First-principles data

We ran r2SCAN with hybrid band edges on GaN with an a-Ta₀.₇Lu₀.₃O₂.₂ overlayer (remark: a learned potential made the glass) and found that its valence band offset (barrier for holes from GaN into Ta₀.₇Lu₀.₃O₂.₂) is 1.211 eV.